Simulation summary

r²SCAN+rVV10 run on monoclinic C14H15NO4 [C2/c, #15] finished: electron band mass = 3.60 m0
DFT (PBEsol) run on cubic Ir3Ge7 [Im-3m, #229] finished: net spin moment = 0.00 μB/atom
r2SCAN meta-GGA run on Sr8V6O19 [Pmmm] (remark: the magnetic order is undecided) finished: net spin moment = 0.02 μB/atom
r2SCAN meta-GGA run on hexagonal Zr4GaC3 [P6_3/mmc, #194] finished: reflectivity for light of wavelength 450 nm = 43 %, reflectivity for light of wavelength 550 nm = 47 %, reflectivity for light of wavelength 633 nm = 50 %, reflectivity for light of wavelength 650 nm = 51 %
r²SCAN+U run on triclinic SrLa2Co3O9 [P-1, #2] finished: electric field gradient V_zz at Sr = 3.39 ×10²¹ V/m², Sr-site field-gradient asymmetry parameter = 0.44, Sr quadrupolar coupling constant C_Q (absolute value) = 25.0 MHz, highest pure quadrupole resonance frequency of strontium = 4.09 MHz
revPBE+D3 run on KDP-type NH6AsO4 (remark: of the electrons alone, at long wavelengths) finished: refractive index = 1.61, birefringence Δn = 0.105 [observed: refractive index = 1.6401 (at 300 nm, in the basal plane)]
r²SCAN+rVV10 run on cubic Cs2AgHoCl6 [Fm-3m, #225] finished: electron effective mass m_n* (density of states) = 0.38 m0, conduction band effective density of states N_c at 300 K = 5.9e+18 cm^-3, energy of the next conduction band above the lowest one = 0.24 eV, hole effective mass = 1.1 m0, valence-band density-of-states effective mass = 8.9 m0, effective density of states for holes at T = 300 K = 6.6e+20 cm^-3
r²SCAN+rVV10 run on orthorhombic PdPtAuTe4 [Imma, #74] finished: electronic density of states at the Fermi level N(E_F) = 0.35 per eV per atom
HSE06 hybrid DFT run on monoclinic Sr2In2O5 [C2/m, #12], interstitial H (H_i) finished: E(+/0) - E_VBM = 3.01 eV, E_CBM - E(+/0) = 0.02 eV
r²SCAN+U+rVV10 run on orthorhombic Na2MnI2Br2 [Cmmm, #65] finished: electric field gradient V_zz at Br = 7.13 ×10²¹ V/m², Br-site field-gradient asymmetry parameter = 0.03, Br quadrupolar coupling constant C_Q (absolute value) = 53.2 MHz, highest pure quadrupole resonance frequency of bromine = 26.6 MHz
r2SCAN meta-GGA run on monoclinic V2Cr8Fe [C2/m, #12] finished: largest on-site spin moment (sphere-integrated) = 2.78 μ_B
r²SCAN+rVV10 run on monoclinic AgMgInTe3 [Cm, #8] finished: cell volume per atom = 33.5 Å³ per atom
r2SCAN meta-GGA run on tetragonal ordered Sr0.5Ca0.5ZnF4 [I-4, #82] finished: largest phonon frequency in the Brillouin zone = 512 cm⁻¹, highest zone-centre LO frequency = 512 cm⁻¹, ⟨ω_ph⟩ = 243 cm⁻¹, Debye temperature θ_D from the average phonon frequency = 467 K, maximum phonon gap width Δω_max = 29 cm⁻¹, ZPVE = 45.2 meV/atom
r2SCAN meta-GGA run on TaTc [Pm-3m] finished: shear modulus μ = 142 GPa, elastic modulus = 364 GPa, Poisson ratio (ν) = 0.28, density = 14.5 g/cc, bulk modulus of elasticity = 274 GPa, universal anisotropy = 0.36
r²SCAN+rVV10 run on monoclinic Ba5Bi2O2 [C2/m, #12] finished: O quadrupolar coupling constant C_Q (absolute value) = 0.658 MHz, highest pure quadrupole resonance frequency of oxygen = 0.190 MHz
r²SCAN+U run on triclinic Mn2HfWO6 [P1, #1] finished: enthalpy of formation = -2.51 eV atom⁻¹